First-principles data

TASK gives CeCuSi in P6_3/mmc a magnetic moment of 1.01 μB/formula unit.
r²SCAN predicts that Ti2V2C3 in R-3m has a magnetic moment of 0.00 μB/formula unit.
r2SCAN+rVV10 predicts that CuFeO2 in Pna2_1 has a magnetic moment of 0.00 μB/formula unit.
r²SCAN predicts that CsCuO4V in P31c (remark: another spin order may be lower) has a magnetic moment of 1.01 μB/formula unit.
r²SCAN gives Mn3N4Re in P-43m (remark: the magnetic order is undecided) a magnetic moment of 0.00 μB/formula unit.
PBEsol+SOC predicts that CrMoN3V in P3m1 (remark: doubtful; another spin order may be lower) has a magnetic moment of 1.23 μB/formula unit.
r²SCAN predicts that AuRh2Ti3 in P4/mmm has a magnetic moment of 1.9 μB/formula unit.
r²SCAN gives Ni3CuAl4 in P4/mmm a magnetic moment of 0.00 μB/formula unit.
r²SCAN gives Ge4La3Pd7 in Immm a magnetic moment of 0.00 μB/formula unit.
r2SCAN0 gives orthorhombic Ba2Cu3O7Y a magnetic moment of 0.00 μB/formula unit.
r2SCAN+U predicts that Li2NiTcO4 in P2/m has a magnetic moment of 0.00 μB/formula unit.
revPBE gives CoMoSi in F-43m (remark: another spin order may be lower) a magnetic moment of 0.70 μB/formula unit.
GGA-PBE gives CdMn3Te4 in P-3m1 (remark: not the ground state) a magnetic moment of 12.86 μB/formula unit.
r2SCAN+U gives K3Np2O7 in P-1 a magnetic moment of 0.00 μB/formula unit.
HISS predicts that In2MnSc3 in P4/mmm (remark: another spin order may be lower) has a magnetic moment of 3.72 μB/formula unit.
r2SCAN+rVV10 predicts that CrI2 in Pbcn has a magnetic moment of 4.00 μB/formula unit.
r2SCAN+rVV10 predicts that YNiTe2 in P2/m has a magnetic moment of 0.00 μB/formula unit.
LDA (VWN) gives CoFe3NiPt in P4mm (remark: another spin order may be lower) a magnetic moment of 10.45 μB/formula unit.
r²SCAN gives FePt6Pd in Pmm2 (remark: another spin order may be lower) a magnetic moment of 5.07 μB/formula unit.
r²SCAN predicts that La2YB3O9 in C2/c has a magnetic moment of 0.00 μB/formula unit.
GGA-PBE gives CaCrLa2O6 in R-3 (remark: another spin order may be lower) a magnetic moment of 2.0 μB/formula unit.
r2SCAN+rVV10 gives Ag2GeHgSSe3 in Pmn2_1 a magnetic moment of 0.00 μB/formula unit.
r²SCAN gives ScUHf2N4 in R3m (remark: the magnetic order is undecided) a magnetic moment of 2.12 μB/formula unit.
HSE06 predicts that CuLuPbS3 in Cmcm has a magnetic moment of 0.00 μB/formula unit.